| compound | functional | D(E) averaged from about 0.2 eV below to about 0.2 eV above EF [states/eV per atom] | mean carrier speed at the Fermi energy [10⁵ m/s] | unscreened plasma energy averaged over polarisation directions [eV] | orientationally averaged ρλ figure of merit [10⁻¹⁶ Ω m²] |
|---|---|---|---|---|---|
| B2 MgPd | DFT (PBE) | 0.448 | 7.878 | 7.630 | 7.999 |